{"formula": "rhombohedral In3AlN2As2", "sg": "R3m", "xc": "HSE06", "unit cell volume (hexagonal axes, 24 atoms) [Å³]": 482.5}